Q: What does AM05 give for Al2CaSi2O8 (P-3)?
A: The electron effective mass is 0.45 m_0.

Q: What does r2SCAN+U give for MoPbLiF6 (P-31c)?
A: The electron effective mass is 1.10 m_0.

Task: estimate the GLLB-SC result for ordered Ga0.5Al0.5P (P3m1).
Answer: electron effective mass 0.29 m_0

Q: What does r2SCAN+U give for ULiNa2O4 (I4/mmm)?
A: The electron effective mass is 2.80 m_0.

Q: What does PBEsol give for Cu2Sc2Sr3O5Se2 (I4/mmm)?
A: The electron effective mass is 0.29 m_0.

Task: estimate the r2SCAN result for Mg4S5O3 (R3) (remark: doubtful).
Answer: electron effective mass 1.77 m_0

Task: estimate the r2SCAN result for CuMgLaP2 (P3m1).
Answer: electron effective mass 0.60 m_0

Task: estimate the r2SCAN+rVV10 result for C17H13F3O2S (P-1).
Answer: electron effective mass 3.20 m_0

Q: What does r2SCAN+U give for CaCr2O6 (C2/m)?
A: The electron effective mass is 5.20 m_0.

Q: What does r2SCAN+D3(BJ)-ATM+SOC give for RbCdIrI4Cl2 (C2)?
A: The electron effective mass is 1.62 m_0.

Task: estimate the r2SCAN+rVV10 result for La4As2S9 (Pbcn).
Answer: electron effective mass 2.70 m_0

Q: What does WC give for ordered Cd0.5Hg0.25Zn0.25S (P1)?
A: The electron effective mass is 0.11 m_0.

Task: estimate the r2SCAN+rVV10 result for PdFr2Cl5 (P4/mmm).
Answer: electron effective mass 0.16 m_0

Task: estimate the HSE06 result for MnNa3H6 (R-3).
Answer: electron effective mass 0.63 m_0

Q: What does r2SCAN give for RbSrSiO3(OH) (P21)?
A: The electron effective mass is 0.48 m_0.

Task: estimate the r2SCAN result for RbS2AtO8 (C2/m).
Answer: electron effective mass 2.80 m_0

Task: estimate the r2SCAN result for Rb3IO4 (Imm2).
Answer: electron effective mass 1.30 m_0

Q: What does PBEsol give for CaPbF6 (R-3)?
A: The electron effective mass is 0.62 m_0.

Task: estimate the r2SCAN+U+rVV10 result for MnHgAg2Cl6 (R3).
Answer: electron effective mass 0.52 m_0

Task: estimate the r2SCAN+D3(BJ) result for S (P3221) (at 1.5 GPa).
Answer: electron effective mass 0.54 m_0

Task: estimate the r2SCAN result for Sn2Pb2GeSTe4 (Imm2) (+0.5% biaxial strain in the (001) plane) (remark: doubtful).
Answer: electron effective mass 0.18 m_0

Q: What does r2SCAN give for MnInAlS4 (I-4)?
A: The electron effective mass is 1.00 m_0.

Task: estimate the vdW-DF2 result for MgSb2F12 (P-1).
Answer: electron effective mass 0.84 m_0

Q: What does AM05 give for Ca4H6BrCl (C2/m) (uniaxially strained by +1.5% along [010]) (remark: doubtful)?
A: The electron effective mass is 0.70 m_0.